Calculated properties

With PET-OMat-S (machine-learned potential), we obtain for Zr2TiPdSi4 (space group Pm) a unit cell volume of 130.7 Å³ and a number of formula units Z of 1.

Calculations on Na3InF6 (space group Fm-3m) with r²SCAN yield a unit cell volume of 593.4 Å³ and a number of formula units Z of 4.

With r²SCAN+rVV10, we obtain for Rb9Mn2Te4Cl5 (space group I4/mmm) a unit cell volume (Z = 2) of 1522 Å³ and a volume per atom of 38.05 Å³.

With r²SCAN, we obtain for Hf2MnAu (space group P4/mmm) a unit cell volume (Z = 1) of 69.93 Å³.

Calculations on CaLaP (space group R3m) with r²SCAN+rVV10 yield a unit cell volume (hexagonal axes) of 302.7 Å³ and a number of formula units Z of 3.

With r²SCAN, we obtain for RbPtNp2S4 (space group Cmcm) a unit cell volume of 787.2 Å³ and a number of formula units Z of 4.

Calculations on AuCoSn2 (space group R3) with PET-OMat-S (machine-learned potential) yield a unit cell volume (hexagonal axes) of 726.5 Å³ and a number of atoms in the cell of 36.

With LDA, we obtain for Ge2MgSe2Te (space group Immm) a unit cell volume (Z = 2) of 269.1 Å³.

Calculations on La8Ir3PTe4 (space group R-3m) with r²SCAN+rVV10 yield a unit cell volume (hexagonal axes) of 1454 Å³ and a number of atoms in the cell of 48.

Calculations on Ag3BiS2Se2 (space group P1) with PET-MAD-S 1.6 (machine-learned potential) yield a unit cell volume of 213.4 Å³ and a number of atoms in the cell of 8.

With SOGGA, we obtain for CoNi5Cu4 (space group P4/mmm) a unit cell volume (Z = 1) of 106.2 Å³.

With HSE06+D3, we obtain for Cu2ZnSiSe4 (space group Pmn21) a unit cell volume of 328.5 Å³ and a number of formula units Z of 2.

With PBEsol, we obtain for TaAl2 (space group P4/nmm) a unit cell volume (6 atoms) of 104.0 Å³.

Calculations on inverse spinel MgFe2O4 (space group Imma) with r²SCAN0 yield a unit cell volume (Z = 4) of 288.1 Å³.

Calculations on ScBiSb2Se2Te4 (space group Pm) with HSE06+D3(BJ) yield a unit cell volume (Z = 1) of 286.4 Å³.

With PBEsol, we obtain for Sc3AlAsS3 (space group Immm) a unit cell volume (16 atoms) of 284.7 Å³.